Calculated properties

Formula; System; Theory; Remark; Result
O60La40 glass; Ca_i defect, average over defect sites, E_F − E_VBM = 0 eV, fcc Ca reference; r²SCAN; "the same calculation in HSE06 failed its lab check; a learned potential made the glass"; "formation energy in charge state +2 -5.86 eV; formation energy in charge state +1 -2.62 eV; formation energy in charge state 0 0.89 eV"
bixbyite yttrium oxide; V_O^0 defect, net charge 0; RPA+ on HSE06's orbitals; this method missed its lab check; formation energy with the chemical potential set to half the energy of a free O2 molecule 7.05 eV
Al42.86O42.86N14.29 glass; O_i defect, arithmetic mean over sites, Fermi level at E_V, with respect to molecular O2; HSE; "this method failed its lab check in oxides; a learned potential made the glass; the carrier often lies away from the defect"; "formation energy in charge state +1 -2.26 eV; formation energy in charge state -1 1.60 eV"
amorphous TeO2; Cl on O's site, mean over sites, Fermi level at the valence band's top, against Cl2 molecules and O2 molecules; r²SCAN; "the same calculation in HSE06 failed its lab check; a learned potential made the glass"; "formation energy in charge state +1 -0.09 eV; formation energy in charge state 0 2.12 eV; formation energy in charge state -1 3.74 eV"
Al50N50 glass; V_N defect, arithmetic mean over sites, Fermi level at E_V, with respect to molecular N2; HSE; "this method failed its lab check in oxides; a learned potential made the glass"; "formation energy in charge state +3 -1.07 eV; formation energy in charge state +2 0.16 eV; formation energy in charge state +1 1.19 eV; formation energy in charge state 0 4.09 eV"
O62.5Al25Hf12.5 glass; Y_Hf defect, averaged over sites, E_F − E_v = 0, μ(Y) = E(hcp Y) and μ(Hf) = E(hcp Hf) per atom; r²SCAN; "the same calculation in HSE06 failed its lab check; a learned potential made the glass"; "formation energy in charge state 0 2.45 eV; formation energy in charge state -1 2.74 eV"
O66.67Zr33.33 glass; H_i defect, arithmetic mean over sites, Fermi level at E_V, with respect to molecular H2; HSE; "this method failed its lab check; a learned potential made the glass; the carrier often lies away from the defect"; formation energy in charge state 0 1.17 eV
O63.64Zr18.18Al18.18 glass; H_i defect, arithmetic mean over sites, Fermi level at E_V, with respect to molecular H2; r²SCAN; "the same calculation in HSE06 failed its lab check; a learned potential made the glass"; "formation energy in charge state +1 -2.29 eV; formation energy in charge state 0 1.39 eV; formation energy in charge state -1 3.47 eV"
O45.45Hf18.18Si18.18N18.18 glass; F_O defect, averaged over sites, E_F = E_VBM, relative to F2 and O2 molecules; r²SCAN; "the same calculation in HSE06 failed its lab check in oxides; a learned potential made the glass"; "formation energy in charge state +1 -1.55 eV; formation energy in charge state 0 1.54 eV; formation energy in charge state -1 4.19 eV"
O71.43Ta28.57 glass; Al_i defect, average over defect sites, E_F − E_VBM = 0 eV, fcc Al reference; r²SCAN; "the same calculation in HSE06 failed its lab check; a learned potential made the glass"; "formation energy in charge state +3 -10.20 eV; formation energy in charge state +2 -6.76 eV; formation energy in charge state +1 -3.46 eV"
CsCl-type cesium iodide; V_I^0 defect, net charge 0, unpaired electrons: 1; CCSD(T) embedded in RPA+; this method missed its lab check; formation energy with the chemical potential set to half the energy of a free I2 molecule 4.34 eV
O66.67Hf33.33 glass; Te_Hf defect, mean over sites, Fermi level at the valence band's top, against trigonal Te and hcp Hf; r²SCAN; "the same calculation in HSE06 failed its lab check; a learned potential made the glass"; "formation energy in charge state +2 6.08 eV; formation energy in charge state +1 7.81 eV; formation energy in charge state 0 8.93 eV; formation energy in charge state -1 12.14 eV"
amorphous Si2N2O; interstitial Cl, mean over sites, Fermi level at the valence band's top, against Cl2 molecules; r²SCAN; "the same calculation in HSE06 failed its lab check in oxides; a learned potential made the glass"; "formation energy in charge state +1 1.32 eV; formation energy in charge state 0 1.62 eV; formation energy in charge state -1 2.05 eV"
amorphous SrTiO3; Ba on Sr's site, mean over sites, Fermi level at the valence band's top, against bcc Ba and fcc Sr; r²SCAN; "the same calculation in HSE06 failed its lab check; a learned potential made the glass"; "formation energy in charge state +1 0.26 eV; formation energy in charge state 0 0.36 eV; formation energy in charge state -1 3.76 eV"
amorphous SnO2; interstitial Ag, mean over sites, Fermi level at the valence band's top, against fcc Ag; r²SCAN; "the same calculation in HSE06 failed its lab check; a learned potential made the glass"; "formation energy in charge state +2 -0.97 eV; formation energy in charge state +1 -0.46 eV"
O66.67Si33.33 glass; Re_Si defect, site average, E_F = 0 at the VBM, chemical potentials from hcp Re and elemental Si; r²SCAN; "the same calculation in HSE06 failed its lab check; a learned potential made the glass"; "formation energy in charge state +2 4.01 eV; formation energy in charge state +1 4.53 eV; formation energy in charge state 0 7.33 eV; formation energy in charge state -1 11.94 eV"